DFT results

monoclinic CuBi3S5 (space group C2/m); r2SCAN+SOC (remark: The undoped crystal's own electrons and holes change the coefficient by 10 μV/K or more up to 10¹⁹ per cm³ at 300 K, up to 10²⁰ at 600 K and up to 10²⁰ at 900 K, and the second set's often at heavier doping and lower temperature too. Those values, of which some even have their sign reversed, hang on the gap, and on giving electrons and holes the same relaxation time. r2SCAN usually makes a gap too narrow. HSE06 gives these bands a gap of 0.38 eV); relaxation-time-normalized electrical conductivity of the undoped crystal at 300 K 0.38 ×10¹⁸ per Ω m s; relaxation-time-normalized electrical conductivity of the undoped crystal at 600 K 2.3 ×10¹⁸ per Ω m s; relaxation-time-normalized electrical conductivity of the undoped crystal at 900 K 5.0 ×10¹⁸ per Ω m s
monoclinic Ti2HfMg3N6 (space group C2/m); r2SCAN+SOC (remark: The undoped crystal's own electrons and holes change the coefficient by 10 μV/K or more up to 10¹⁹ per cm³ at 900 K, and the second set's often at heavier doping and lower temperature too. Those values hang on the gap, and on giving electrons and holes the same relaxation time. r2SCAN usually makes a gap too narrow. HSE06 gives these bands a gap of 1.49 eV); relaxation-time-normalized electrical conductivity of the undoped crystal at 600 K 0.0022 ×10¹⁸ per Ω m s; relaxation-time-normalized electrical conductivity of the undoped crystal at 900 K 0.068 ×10¹⁸ per Ω m s
orthorhombic antiperovskite Ca3GeO (space group Pnma); r2SCAN+SOC (remark: The undoped crystal's own electrons and holes change the coefficient by 10 μV/K or more up to 10¹⁸ per cm³ at 600 K and up to 10¹⁹ at 900 K, and the second set's often at heavier doping and lower temperature too. Those values hang on the gap, and on giving electrons and holes the same relaxation time. r2SCAN usually makes a gap too narrow. HSE06 gives these bands a gap of 0.65 eV); undoped electrical conductivity over relaxation time along the a axis at 300 K 0.00075 ×10¹⁸ per Ω m s; undoped electrical conductivity over relaxation time along the a axis at 600 K 0.094 ×10¹⁸ per Ω m s; undoped electrical conductivity over relaxation time along the a axis at 900 K 0.63 ×10¹⁸ per Ω m s